Rh2ZnB(110) surface (space group Cmcm, #63), thickness t = 5.6 Å
functional: HISS
calculated bandgap energy: 0.00 eV

SrCoN (space group Cmcm, #63)
functional: HSE
calculated bandgap energy: 0.94 eV

HgAlSe (space group P-6m2, #187)
functional: HSE
calculated bandgap energy: 0.08 eV

Mg2ZnSi, (010)-oriented film, ca. 8 Å thick, in the ordered crystal's own setting, outermost Mg sites occupied by Al
functional: HSE
calculated bandgap energy: 0.00 eV

Rb2Ca(SeO3)2 (space group R-3m, #166)
functional: HSE
calculated bandgap energy: 5.95 eV

LaRu2FeO6 (space group R3, #146), under biaxial strain of +2.4% in the (0001) plane
functional: GGA-PBEsol
calculated bandgap energy: 0.00 eV

Sr5GeSb2 (space group Pnma, #62)
functional: HSE
calculated bandgap energy: 0.86 eV

Pb4GeS5 (space group I4, #79)
functional: LDA
calculated bandgap energy: 0.63 eV

V (space group Im-3m), +0.75% uniaxial strain along [111]
functional: LDA
calculated bandgap energy: 0.00 eV
measured: unstrained V (Im-3m): band gap = 0 eV (a metal, no gap)

MgSiO3 (space group Pbca, #61)
functional: HSE
calculated bandgap energy: 6.77 eV
measured: band gap = 8.8 eV (enstatite, 300 K, normal-incidence specular reflectance)

Ti3CNS (space group P-3m1, #164)
functional: HSE
calculated bandgap energy: 0.00 eV

RbPuNbO6 (space group C2, #5)
functional: HSE
calculated bandgap energy: 3.26 eV

Am2PoO2 (space group I4/mmm, #139)
functional: HSE
calculated bandgap energy: 0.22 eV

KNaBa7Al12O24Te (space group R3m, #160)
functional: DD-r²SCANH with spin-orbit coupling
calculated bandgap energy: 2.43 eV

BaPtAl2 (space group R3m, #160)
functional: rMS-RPBEl
calculated bandgap energy: 0.00 eV

Ti2Mo5(0001) surface (space group R-3m, #166), thickness t = 19.1 Å
functional: HSE
calculated bandgap energy: 0.00 eV